According to r²SCAN+rVV10 with HSE06 band edges, a NiTe₂ contact to GaSe monolayer (remark: this method failed a lab check: a barrier's change between two contacts, against spectra) has an electron barrier of 1.17 eV and a hole barrier of 1.82 eV.